First-principles data

r2SCAN+rVV10 shifted to the HSE06 gap run on Rb₂PtCl₄ (No. 123) finished: static index of refraction (electronic only) = 1.71, ε∞ = 2.92, refractive index n (λ = 589 nm) = 1.74, optical anisotropy Δn in the long-wavelength limit = 0.140, refractive-index anisotropy at 589 nm = 0.153, Vd = 35
r²SCAN run on Rh₂CrSi (No. 139) finished: stiffness matrix element C11 = 287 GPa, stiffness matrix element C12 = 212 GPa, stiffness matrix element C13 = 186 GPa, stiffness matrix element C33 = 351 GPa, stiffness matrix element C44 = 129 GPa, stiffness matrix element C66 = 167 GPa
PET-OMat-S (machine-learned potential) run on KGaBiH (No. 156) finished: bulk modulus = 20 GPa
r²SCAN run on Zr₂Pt₂GeSn (No. 160), constrained to the Ti₂Pt₂GeSn lattice finished: lowest optical-branch frequency at the BZ center (negative for an imaginary mode) = 89.81 1/cm, mean electronic dielectric constant ε∞ = 14.85, directionally averaged long-wavelength refractive index = 3.853